We ran r2SCAN on hexagonal Zr2AgB2 (space group P63/mmc, #194) and found that its cell volume is 145.7 Å³ and its number of atoms in the cell is 10. We ran r2SCAN on tetragonal TiTa2Ru (space group I4/mmm, #139) and found that its unit cell volume is 261.9 Å³, its number of formula units Z is 4 and its volume per atom is 16.37 Å³. We ran r2SCAN on cubic LiPt (space group Fd-3m, #227) and found that its unit cell volume (Z = 8) is 226.4 Å³ and its volume per atom is 14.15 Å³. When orthorhombic Pt2B (space group Pnnm, #58) is calculated with PET-OMat-S (machine-learned potential), the volume of the conventional unit cell (Z = 2) is 79.87 Å³ and the volume per atom is 13.31 Å³. When triclinic N4I3BrCl4 (space group P-1, #2) is calculated with PET-OMat-S+D3(BJ) (machine-learned potential), the unit cell volume is 370.2 Å³ and the number of atoms in the cell is 12. When rhombohedral CuSbS3 (space group R-3, #148) is calculated with r²SCAN+D4, the volume of the conventional unit cell (hexagonal axes, 30 atoms) is 622.8 Å³ and the volume per atom is 20.76 Å³. We ran HSE06 on tetragonal LaOsGe3 (space group I4mm, #107) and found that its unit cell volume is 200.2 Å³ and its number of atoms in the cell is 10. When hexagonal H4NF (space group P63mc, #186) is calculated with PET-OMat-S+D3(BJ) (machine-learned potential), the volume of the unit cell (12 atoms) is 120.5 Å³. We ran LDA on Cd3HgS2Te2 (space group P3m1) and found that its volume of the unit cell (8 atoms) is 231.2 Å³. When Cd2Ti2SnO8 (space group C2/m) is calculated with PBEsol, the conventional cell volume is 324.9 Å³ and the number of formula units Z is 2. We ran SevenNet-l3i5 (machine-learned potential) on RhPt2Ge2 (space group P-3m1) and found that its unit cell volume (5 atoms) is 82.53 Å³. We ran r2SCAN on BaCaP (space group Pnma) and found that its unit cell volume (Z = 4) is 357.7 Å³ and its volume per atom is 29.81 Å³.